Within rev-vdW-DF2, a sheet of Sn2SSe (space group Pmc21) (4 layers) is found to have a cleavage energy of 0.48 J/m^2.
A nanosheet of Sr$_2$SnI$_6$ (space group C2/m, No. 12) (1 layer) was studied in SevenNet-l3i5+D3(BJ) (machine-learned potential), where its cleavage energy equals 0.18 J/m^2.